Task: estimate the HSE result for a carbon dopant on an oxygen site (CO) in anatase titanium(IV) oxide (I41/amd) (remark: further charges may be stable).
Answer: (-2/+4) level relative to the valence band maximum 3.23 eV and (-2/+4) level's depth below the conduction band minimum 0.43 eV

Q: What does r²SCAN give for Ba2HgAs2 (Cmc21) (-2.4% biaxial strain in the (001) plane, other dimensions held) (remark: doubtful: two programs disagree under PBEsol)?
A: The elastic strain energy is 12.45 meV/atom.